DFT results

* Zr3AlN (zirconium aluminum nitride) (space group #63), +3% uniaxial strain along [001]: LDA density of states within about 0.2 eV of the Fermi level 0.642 states/eV per atom
* Cd5ZnSeS3Te2 (space group Cm), -1% biaxial strain in the (010) plane: Stillinger-Weber (force field) lowest optical phonon at the zone centre (negative if imaginary) 69.01 cm⁻¹
* intermetallic HfFeCd4 (space group #216): HISS (remark: not the ground state) net moment 0.3 μB/atom
* Na3NpV2Se6 (sodium neptunium vanadium selenide) (space group #12): r²SCAN site moments (Np) 3.24 μB, site moments (V) 2.18 μB
* intermetallic MnCoZn4 (space group #12): r²SCAN mean Bader basin volume (Mn) 12.3 Å³, mean Bader basin volume (Co) 13.5 Å³, mean Bader basin volume (Zn) 13.5 Å³
* Ag3Br6CeI2 (space group #12): r²SCAN+rVV10 states at Fermi level with spin-orbit coupling 0.62 per eV per atom
* Cs6OS2 (space group #14): r²SCAN+rVV10 quadrupole coupling size (S) 2.09 MHz, highest NQR line (S) 1.11 MHz
* CaNp(PO4)2 (space group C2): r²SCAN+U calculated band gap 2.1 eV